DFT results

According to r²SCAN+rVV10, osmium tantalum sulfide (OsTa2S2) (space group I4/mmm) has a unit cell volume of 165.8 Å³, a number of formula units Z of 2 and a volume per atom of 16.58 Å³. According to r²SCAN, zinc-blende TaN (space group F-43m) has a unit cell volume of 106.5 Å³ and a number of formula units Z of 4. According to r²SCAN, scandium rhenium silicide (ScRe3Si8) (space group P4/mmm) has a unit cell volume of 161.2 Å³, a number of atoms in the cell of 12 and a volume per atom of 13.43 Å³. At the r²SCAN level, Hf2V2C3N (space group R-3m) shows a unit cell volume (hexagonal axes, Z = 3) of 252.6 Å³ and a volume per atom of 10.53 Å³. According to PET-OMat-S (machine-learned potential), intermetallic Lu2Pd2Pb (space group P4/mbm) has a unit cell volume of 217.3 Å³, a number of formula units Z of 2 and a volume per atom of 21.73 Å³. At the LAK level, barium yttrium gallium telluride (Ba2YGaTe5) (space group Cmc21) shows a unit cell volume of 1378 Å³ and a number of atoms in the cell of 36. According to revTPSS, intermetallic HfAgZn (space group P4/nmm) has a unit cell volume (Z = 2) of 103.0 Å³ and a volume per atom of 17.16 Å³. According to PBEsol, CdCu2SeSiTe3 (space group Cm) has a unit cell volume (Z = 2) of 413.6 Å³. At the PET-MAD-S 1.6 (machine-learned potential) level, copper indium aluminum sulfide (Cu2InAlS4) (space group I-42m) shows a unit cell volume of 315.1 Å³ and a number of formula units Z of 2. According to SevenNet-0 (machine-learned potential), intermetallic ZrAuGa (space group C2/m) has a unit cell volume (Z = 4) of 223.2 Å³ and a volume per atom of 18.60 Å³. According to MACE-MPA-0 (machine-learned potential), intermetallic Fe5Rh (space group C2/m) has a unit cell volume of 150.0 Å³ and a number of formula units Z of 2. At the r²SCAN level, platinum germanide (Pt4Ge) (space group I41/amd) shows a unit cell volume of 322.0 Å³, a number of atoms in the cell of 20 and a volume per atom of 16.10 Å³. At the PBEsol level, Chevrel-phase Mo6S8Tl shows a unit cell volume (hexagonal axes, 45 atoms) of 825.3 Å³ and a volume per atom of 18.34 Å³. At the r²SCAN+D4 level, LaO (space group I-43m) shows a unit cell volume of 415.0 Å³, a number of atoms in the cell of 16 and a volume per atom of 25.94 Å³. According to PBEsol, intermetallic Pt2AgAu (space group P2/m) has a unit cell volume (4 atoms) of 63.05 Å³. According to r²SCAN, CSi3 (space group R3m) has a unit cell volume (hexagonal axes, Z = 3) of 175.9 Å³. At the r²SCAN+rVV10 level, potassium beryllium antimonide (K4BeSb2) (space group R-3m) shows a unit cell volume (hexagonal axes) of 833.7 Å³ and a number of atoms in the cell of 21. At the MACE-MPA-0 (machine-learned potential) level, Sc2InS (space group C2/m) shows a unit cell volume (Z = 2) of 168.6 Å³ and a volume per atom of 21.07 Å³. At the r²SCANh level, C2N4SrZn (space group Ccce) shows a unit cell volume of 409.0 Å³ and a number of formula units Z of 4. According to MACE-MPA-0 (machine-learned potential), yttrium gallium aluminum nitride (YGaAl2N4) (space group Pmmm) has a unit cell volume (8 atoms) of 84.80 Å³ and a volume per atom of 10.60 Å³. According to r²SCAN+U, AlCrMgO4 spinel (space group Imma) has a unit cell volume of 277.5 Å³, a number of atoms in the cell of 28 and a volume per atom of 9.910 Å³. At the r²SCAN+rVV10 level, AsCa3P2 (space group P-62m) shows a unit cell volume of 295.4 Å³ and a number of atoms in the cell of 12. According to r²SCAN, wurtz-stannite Ag2CdGeS4 has a unit cell volume (16 atoms) of 367.8 Å³. According to rigid-ion Morse (force field), rock-salt CaO (space group Fm-3m) has a unit cell volume of 108.9 Å³, a number of formula units Z of 4 and a volume per atom of 13.61 Å³.